First-principles data

We ran PBEsol on Ba2AlBi5 (I4mm) (remark: without LO-TO splitting) and found that its highest optical phonon frequency at Γ is 168 1/cm.
We ran r2SCAN on SrAgScSe3 (C2/m) and found that its shear modulus μ is 26.6 GPa, its Young's modulus of elasticity is 69.1 GPa, its transverse contraction ratio is 0.30, its mass density is 5.36 g cm⁻³, its bulk modulus of elasticity is 57.7 GPa and its universal anisotropy factor AU is 0.12.
When a-Te53Ge18Se18As11 is calculated with r2SCAN+rVV10 (remark: a learned potential made the glass), the ρ is 5.141 g cm⁻³, the Young's modulus of elasticity is 19.240 GPa, the ⟨CN⟩ is 2.517, the average bond length is 2.605 Å and the formation energy is 0.018 eV atom⁻¹.
When ScPt2 (C2/m) is calculated with r2SCAN, the reflectivity (450 nm) is 49 %, the reflectivity (550 nm) is 51 %, the reflectivity (633 nm) is 53 % and the reflectivity (650 nm) is 53 %.